amorphous indium gallium zinc oxide (In0.53Ga0.27Zn0.2O1.4) was studied in r²SCAN (remark: a learned potential made the glass), where its static dielectric constant ε0 equals 14.835.

a-B0.608N0.392:H (26 at.% H, 2.031 g/cm3) was studied in r²SCAN (remark: a learned potential made the glass), where its static dielectric constant ε0 equals 6.151.

amorphous silicon zirconium oxide (Zr/(Si+Zr) = 0.24) was studied in r²SCAN (remark: a learned potential made the glass), where its static dielectric constant ε0 equals 6.119.

Within r²SCAN, amorphous gallium-germanium-sulfur (20 at.% Ga, 50 at.% Ge and 30 at.% S) (remark: a learned potential made the glass) is found to have a static dielectric constant ε0 of 18.5.